Compound & Symmetry & Case & Method & Result \\
\hline
AlWO4 & C2/m & temperature: 300 & HSE06 & component of the lattice thermal conductivity tensor along c at room temperature (DFT-HSE06, BTE) 26.54 W m⁻¹ K⁻¹ \\
CuFeV2O7 & C2, No. 5 & - & r2SCAN+U & ratio of bulk modulus to shear modulus 3.01; longitudinal speed of sound 6.25 km s⁻¹; shear-wave speed c_s 3.00 km s⁻¹; average elastic wave velocity v_m 3.37 km s⁻¹; Debye characteristic temperature 438 K; κ_L,min 1.3 W m⁻¹ K⁻¹ \\
hafnium monosilicide & P63/mmc, No. 194 & - & PBEsol & lowest q = 0 optical phonon frequency ν_opt (minus sign if imaginary) 80.25 cm^-1 \\
ZrCuIn & F-43m, No. 216 & - & MACE-MPA-0 (machine-learned potential) & V/N 20.5 Å³/atom \\